Simulation summary

[DFT-r2SCAN] CoNi [Pmmn, orthorhombic]: number of 3d electrons per cobalt atom in filled states = 7.7, centroid of the occupied Co 3d PDOS (E_F = 0) = -2.99 eV, number of 3d electrons per nickel atom in filled states = 8.8, centroid of the occupied Ni 3d PDOS (E_F = 0) = -2.45 eV
[DFT-HSE06] HfNb2Cr2N5 [R3m], Co substituting for Cr (site 1 of 2), 1 in 8: max. atomic spin moment m_s = 2.597 μB
[DFT-r2SCAN] Ho₆Ni₂Sn [Immm, orthorhombic], (011) slab, terminated by half a plane of Sn, with Ho beneath: outward displacement of the outermost Sn atoms relative to the slab centre = -0.38 angstrom
[DFT-r2SCAN] Ag₅Se₃ [C2/m, monoclinic]: mean atomic volume = 22.4 A^3/atom
[DFT-r2SCAN] CaGa₄Ir₂Rh [R3̄m, rhombohedral]: ε_1 at 633 nm = 3.6, imaginary dielectric function ε_2(633 nm) = 22
[DFT-r2SCAN] CuO₈SmW₂ [P1̄, triclinic]: electron effective mass along a direction 3° from [11̄0] = 2.5 m_e, electron effective mass at 7° from c* = 4.7 m_e, electron effective mass along a direction 7° from [110] = 18 m_e
[rMS-RPBEl] Al₇Nb₂Ni₂Ta [Cm, monoclinic], P = 4 GPa: electronic density of states near the Fermi level (within about 0.4 eV) = 0.580 states/eV per atom
[r²SCAN+rVV10 with HSE06 band edges] S₃Zr [P2₁/m, monoclinic], P dopant on a S site, on the 2e position, fractional coordinates 0.03, 0.25, 0.83: acceptor ionization energy (0/1−) = 1.26 eV, (0/1−) acceptor level below the conduction band = 0.72 eV
[DFT-r2SCAN] IrPTe [Pbca, orthorhombic]: D_calc = 10.25 g/cm^3, energy relative to competing phases = 36 meV/atom, E_coh per atom = 4.81 eV atom⁻¹
[DFT-r2SCAN] cuspidine (Ca₄F₂O₇Si₂): dimensionless Fröhlich coupling strength for electrons = 2.94, electron-polaron binding energy E_b = 184 meV, electron polaron effective mass = 0.99 m_e, mean polar LO phonon energy = 60 meV
[DFT-HSE06] CsSmS2 [P63/mmc], holes: thermoelectric power (TEP) at 900 K with doping of 1e+18 per cubic centimetre = 773 μV K⁻¹, thermoelectric power (TEP) at 900 K with doping of 1e+19 per cubic centimetre = 575 μV K⁻¹, thermoelectric power (TEP) at 900 K with doping of 1e+20 per cubic centimetre = 378 μV K⁻¹, thermoelectric power (TEP) at 900 K with doping of 1e+21 per cubic centimetre = 194 μV K⁻¹
[DFT-r2SCAN] Au₂GdLi [P6₃/mmc, hexagonal]: size of the Gd NMR quadrupolar coupling C_Q = 291 MHz, highest nuclear quadrupole resonance frequency of gadolinium = 146 MHz
[r²SCAN+U+rVV10] Br₆FeIr [P3̄1c, trigonal]: average partial charge on iron by Bader partitioning = 1.45 e, average partial charge on iridium by Bader partitioning = 0.70 e, average partial charge on bromine by Bader partitioning = -0.36 e
[r²SCAN+rVV10] Ag6RuCl12 [R-3]: bare plasma frequency ω_pl = 0.69 eV, Fermi velocity v_F (rms) = 1.32 ×10⁵ m/s, product of resistivity and mean free path = 153 ×10⁻¹⁶ Ω m², minimum plasma energy ħω_p = 0.23 eV, maximum plasma frequency = 0.83 eV, resistivity scaling figure of merit ρλ for the best axis = 108 ×10⁻¹⁶ Ω m²
[DFT-r2SCAN] RhSnS [P21/c] (remark: without LO-TO splitting): top zone-centre optical mode = 392 1/cm
[r²SCAN+rVV10] AgF₂ [Immm, orthorhombic]: energy separation to the next valence band of the same spin = 0.09 eV
[DFT-r2SCAN] LaCu2AlGe [P4/nmm]: CIE L* = 74, CIELAB a* = 1, b* coordinate in CIELAB colour space = 1, CIELAB chroma = 1
[DFT-r2SCAN] Ga₃La₃Pt [Imm2, orthorhombic]: net spin moment with SOC = 0.49 μB per formula unit
[DFT-r2SCAN] CLa₃Tl [Pm3̄m, cubic]: ΔH_f = -0.42 eV atom⁻¹
[DFT-r2SCAN] La₂MgO₆Sn [R3̄, rhombohedral], under uniaxial strain of +0.8% in the [0001] direction: lowest optical phonon frequency at Γ (imaginary shown as negative) = -40.41 1/cm, average high-frequency dielectric constant = 4.275, n_∞ (orientational average) = 2.067, n_e − n_o = -0.073
[Boltzmann transport at a constant relaxation time (r²SCAN's bands fitted to HSE06's, with spin-orbit coupling)] CdCu₂S₄Si [I4̄2m, tetragonal], temperature: 600, bands: hse06, doping: 21: power factor S²σ at optimal electron doping at 600 K for a relaxation time of 10 fs = 5.3 μW/(cm K²), n-type PF_max (best axis, 600 K, τ = 10 fs) = 5.7 μW/(cm K²), thermoelectric power factor (PF) anisotropy ratio, best/worst axis, with electron doping optimized for the best axis (T = 600 K) = 1.3, CRTA Seebeck coefficient α at a p-type doping level of 10²¹ cm⁻³ and 600 K = 187 μV K⁻¹, hole conductivity effective mass at p = 10²¹ cm⁻³ and 600 K = 1.38 m_e, hole complexity factor at 600 K and p = 10²¹ cm⁻³ = 5.5
[DFT-HSE06] Mo(Se₀.₇₅S₀.₂₅)₂ [P6₃/mmc, hexagonal], configurationally random alloy: K-valley conduction band energy relative to the VBM = 1.53 eV
[r²SCAN+rVV10] C₇H₆N₄S₃ [P2₁, monoclinic]: a-axis hole effective mass = 2.6 m_e, b-axis hole effective mass = 5.9 m_e
[DFT-r2SCAN] InO₉P₃ [Cc, monoclinic], 600 K: median heat-carrier MFP = 4.5 nm, κ-weighted median phonon speed = 2.5 km/s, median phonon lifetime (heat-carrying modes) = 2.0 ps
[dielectric-dependent PBE0] amorphous Sc0.6B0.4O1.5 on GaN (remark: a learned potential made the glass): theoretical E_g,ins = 7.00 eV
[DFT-r2SCAN] Ni₅Pt₂ [C2/c, monoclinic]: mean atomic volume = 12.1 A^3/atom
[DFT-r2SCAN] HgAl2Se4 [Fd-3m], at 300 K: median heat-carrier MFP = 31 nm, κ-weighted median phonon speed = 2.1 km/s, median phonon lifetime (heat-carrying modes) = 16 ps
[DFT-r2SCAN] HgIn₄S₈Sn [R3m, rhombohedral]: resistivity × MFP, worst axis = 67.2 ×10⁻¹⁶ Ω m²
[DFT-r2SCAN] Os/GaSb(001) contact: interfacial energy σ = 1.62 J m-2
[DFT-r2SCAN] AsSb₂Sc₆Se₃ [C2/m, monoclinic]: reflectance at a wavelength of 450 nm = 34 %, reflectance at a wavelength of 550 nm = 33 %, reflectance at a wavelength of 633 nm = 33 %, reflectance at a wavelength of 650 nm = 33 %
[DFT-HSE06] Ca₂Cl₃O₂ [C2/m, monoclinic]: mean atomic volume = 23.2 A^3/atom
[DFT-r2SCAN] BaSi7P10 [P1] (remark: without LO-TO splitting): top zone-centre optical mode = 521 1/cm